Calculated properties

crystal  space group  functional  bulk modulus [GPa]
Na(N2H4)2(BH4)  Cc  DFT-r2SCAN  13
PdLaSi  P63/mmc  DFT-r2SCAN  96